Computed values

At the r2SCAN level, Er₂O₂S [No. 164] shows a mean Bader charge (Er) of 2.12 e, a mean Bader charge (O) of -1.42 e and a mean Bader charge (S) of -1.40 e. At the r²SCAN+SOC level, an Al_Sn center in YScPd₄Sn₂ [No. 166] (1 in every 8 substituted) (remark: doubtful: it includes the strain energy of another functional's geometry) shows a substitution energy of -0.31 eV.